BaGa$_{2}$As$_{2}$ in #14 was studied in GGA-PBEsol, where its volume of the unit cell equals 505.1 Å³, its number of atoms in the cell equals 20 and its volume per atom equals 25.25 Å³.
Within r2SCAN+rVV10, PtTe$_{2}$Br$_{6}$ in #2 is found to have a unit-cell volume of 571.3 Å³ and a number of atoms in the cell of 18.
Within r²SCAN, SrRu(BO$_{3}$)$_{2}$ in #148 is found to have a unit cell volume (hexagonal axes) of 344.4 Å³ and a number of formula units Z of 3.
B19 TiAu in #51 was studied in r²SCAN, where its unit cell volume (4 atoms) equals 67.44 Å³.
Within GGA-PBEsol, Ba$_{4}$SnCl$_{10}$ in #87 is found to have a conventional cell volume (30 atoms) of 910.6 Å³ and a volume per atom of 30.35 Å³.
Ba$_{2}$CN$_{2}$Br$_{2}$ in #12 was studied in GGA-PBEsol, where its volume of the conventional unit cell equals 360.8 Å³, its number of atoms in the cell equals 14 and its volume per atom equals 25.77 Å³.
Within GGA-PBEsol, Ca3VCAs2 in P-6m2 is found to have a volume of the conventional unit cell of 150.8 Å³, a number of formula units Z of 1 and a volume per atom of 21.54 Å³.
Y$_{3}$Pd$_{8}$Sb$_{4}$ in #225 was studied in r²SCAN, where its unit cell volume equals 2299 Å³, its number of formula units Z equals 8 and its volume per atom equals 19.16 Å³.
CdZnSSe in #160 was studied in Stillinger-Weber (force field), where its unit cell volume (hexagonal axes) equals 565.9 Å³ and its number of formula units Z equals 6.
Within r²SCAN, KNaCu2Te2 in P-3m1 is found to have a cell volume of 156.5 Å³ and a number of formula units Z of 1.
Hf$_{3}$ZrO in #8 was studied in r²SCAN, where its cell volume V (Z = 4) equals 371.6 Å³.
MgCdSn$_{4}$O$_{6}$ in #6 was studied in rev-vdW-DF2, where its unit cell volume equals 216.7 Å³ and its number of formula units Z equals 1.
Within r²SCAN, ScAu2In in P4/mmm is found to have a volume of the conventional unit cell (Z = 1) of 78.96 Å³.
Within rVV10, 1T-CrTe$_{2}$ is found to have a unit-cell volume (3 atoms) of 79.93 Å³.
Ga$_{2}$BiSe$_{4}$ in #126 was studied in r²SCAN, where its conventional cell volume (Z = 4) equals 783.0 Å³ and its volume per atom equals 27.96 Å³.
Within r²SCAN, Hf$_{2}$ZrVN$_{4}$ in #160 is found to have a volume of the unit cell (hexagonal axes, Z = 3) of 264.2 Å³.
Zr$_{2}$Ni$_{3}$Ge in #194 was studied in r²SCAN, where its cell volume V equals 172.4 Å³, its number of formula units Z equals 2 and its volume per atom equals 14.37 Å³.
SrNdAlGeO$_{6}$ in #146 was studied in r²SCAN, where its unit cell volume (hexagonal axes) equals 324.3 Å³ and its number of formula units Z equals 3.
Within r²SCAN, Sc$_{2}$SiSe in #123 is found to have a conventional cell volume of 81.64 Å³, a number of formula units Z of 1 and a volume per atom of 20.41 Å³.
Hf$_{4}$Ti$_{2}$SiGe$_{3}$ in #38 was studied in HISS, where its cell volume equals 350.3 Å³, its number of atoms in the cell equals 20 and its volume per atom equals 17.51 Å³.
InS in C2/m was studied in r2SCAN+D3(BJ), where its unit cell volume (Z = 4) equals 212.1 Å³.
MgHg$_{2}$Zn$_{2}$Te$_{5}$ in #119 was studied in r²SCAN, where its volume of the conventional unit cell equals 646.0 Å³ and its number of formula units Z equals 2.
Within revTPSS, BeSO$_{4}$ in #82 is found to have a conventional cell volume (Z = 2) of 146.2 Å³.
Within DFT-LDA, Ba$_{2}$PbP$_{2}$ in #36 is found to have a volume of the conventional unit cell of 605.0 Å³ and a number of formula units Z of 4.